First-principles data

- Ra₂CdReO₆ (radium cadmium rhenium oxide) (Fm3̄m): r2SCAN shifted to the HSE06 gap efficiency of an ideal solar cell 0.5 μm thick by direct absorption 19.0 %